Neutral antisite cadmium on the tellurium sublattice (Cd_Te) in Cd3S2Te [P3m1] (24-atom supercell) was studied in r²SCAN+rVV10, where its maximum site-projected spin moment equals 0.000 Bohr magnetons.
Al2SiTe [I-42d] was studied in HSE06 + spin-orbit coupling, where its a-axis electrical conductivity per relaxation time σ/τ of the undoped material at 900 K equals 0.0012 ×10¹⁸ per Ω m s and its relaxation-time-normalized electrical conductivity of the undoped crystal parallel to the c axis at 900 K equals 0.00075 ×10¹⁸ per Ω m s.
Within DFT-r2SCAN, CrMnPt6 [P4/mmm] (biaxially strained by +1% in the (110) plane) is found to have a magnetic moment per atom of 1.0 μB per atom.
MgGaS2Cl [P-3m1] was studied in r²SCAN+rVV10, where its sliding energy barrier equals 1.00 meV/Å^2 and its energy barrier for interlayer sliding at the more resistant gap if two exist equals 1.55 meV/Å^2.
HfZr6Ti2 [P6/mmm] was studied in DFT-r2SCAN, where its average interband dielectric loss factor ε″ over the 800–2500 nm band equals 39.
Within DFT-r2SCAN, Pd3Se4 [R-3m] is found to have a density of 5.01 g/cm^3, a ΔE vs. competing phases of 214 meV per atom and an E_coh per atom of 3.35 eV/atom.
Ni3Pt2Cu [C2/m] was studied in DFT-r2SCAN, where its electric field gradient (EFG) Vzz at copper nuclei equals 1.08 ×10²¹ V/m², its Cu quadrupolar asymmetry parameter ηQ equals 0.17, its absolute value of the nuclear quadrupole coupling constant of copper equals 5.76 MHz and its frequency of the uppermost Cu NQR line equals 2.89 MHz.
Within MACE-MPA-0 (machine-learned potential), CoCuNi2 [P2/m] is found to have a modulus of rigidity (Hill average) of 87.51 GPa, an E_Hill of 227.1 GPa, a highest phonon frequency at q = 0 for the cell used in the calculation of 273.1 cm⁻¹, a mixing enthalpy with respect to R-3m CoNi3 and R-3m CoCu3 of 25.14 meV per atom, a Poisson's ratio (Hill) of 0.297 and a polycrystalline longitudinal sound velocity of 5.827 km/s.
a (11-20)-oriented Sr2Zn2Sb2O surface [P6_3/mmc] (terminated by Sr2Zn2Sb2O over Sr2Zn2Sb2O, from the bulk band edges) was studied in DFT-HSE06, where its surface ionisation energy equals 3.9 eV.
C14H18CuN4O14 [P-1] was studied in r²SCAN+rVV10, where its shortest H–O bond length equals 0.97 Å, its shortest H–C bond length equals 1.08 Å, its shortest C–O bond length equals 1.22 Å, its shortest N–O bond length equals 1.23 Å, its shortest N–C bond length equals 1.34 Å and its dNN(C–C) equals 1.38 Å.
Within DFT-r2SCAN, Sr4Au3Ge [Pmm2] is found to have an optical absorption per unit volume of a small spherical particle in water between 400 and 700 nm of 28 μm²/μm³ and an optical absorption per unit volume of a small spherical particle in water between 700 and 1350 nm of 9.4 μm²/μm³.
Within derived from displacements and Berry phases for the dielectric response (r²SCAN), Gd3AlS6 [Cmc2_1] is found to have a mean polar phonon frequency of 174 cm⁻¹.
Within DFT-HSE06, CoCu2AuIn2 [P-4m2] is found to have a calculated band gap Eg of 0.0 eV.
Cs3CuCd2F9 [C2/m] was studied in DFT-r2SCAN, where its ΔE to next VB (same spin) equals 0.62 eV.
Cu2O(PO4) [Pnnm] was studied in DFT-r2SCAN, where its electric field gradient (EFG) Vzz at phosphorus nuclei equals 3.90 ×10²¹ V/m² and its P quadrupolar asymmetry parameter ηQ equals 0.80.
Within DFT-r2SCAN, SrNi5P2 [Immm] is found to have a G-modulus of 62.1 GPa, a modulus of elasticity in tension of 159 GPa, a Poisson's coefficient ν of 0.28, a density of 6.77 g/cm^3, a bulk modulus of 121 GPa and a universal elastic anisotropy index of 0.81.
P63mc CuI(10-10) on P-3m1 La2O2Se(0001) was studied in r²SCAN+rVV10 with HSE06 band edges, where its barrier height for holes going from CuI to La2O2Se equals 0.55 eV and its barrier height for electrons going from La2O2Se to CuI equals -0.11 eV.
MnFeGe [P-62m] was studied in DFT-r2SCAN, where its G-modulus equals 58 GPa.
La3Pt7Au2 [R-3m] was studied in DFT-r2SCAN, where its calculated energy gap including spin-orbit interaction equals 0.00 eV.
Within DFT-r2SCAN, a (1 0 0)-oriented AlTi7N8 surface [Fm-3m] (terminated by AlTi3N4 over Ti4N4) is found to have an electron work function of 2.8 eV.
glassy Ge–Te–Se (16 at.% Ge, 9 at.% Te and 75 at.% Se) was studied in r²SCAN+rVV10 (remark: a learned potential made the glass), where its density equals 4.371 g/cm^3, its modulus of elasticity in tension equals 14.313 GPa, its mean coordination equals 2.337, its average bond length d_avg equals 2.409 Å and its formation energy per atom (E_form) equals -0.054 eV/atom.
Within DFT-r2SCAN, Cu3AuS2 [R-3m] is found to have an elastic constant C11 of 75.6 GPa, an elastic constant C12 of 69.4 GPa, an elastic constant C13 of 74.3 GPa, an elastic constant C33 of 76.1 GPa, an elastic constant C44 of 2.8 GPa and an elastic constant C14 of -0.6 GPa.
amorphous Al64Sr27Si9 oxide was studied in r²SCAN+rVV10 (remark: a learned potential made the glass; this method failed its lab check; its conductivities tend to be low), where its κAF(600 K) equals 1.03 W/(m K).
Cr2TeSe2 [Immm] was studied in DFT-HSE06, where its calculated energy gap for one spin direction equals 1.99 eV.